{"compound": "orthorhombic CaLaGe3", "space_group": "Cmcm", "method": "r2SCAN", "unit-cell volume [Å³]": 485.2, "number of atoms in the cell": 20}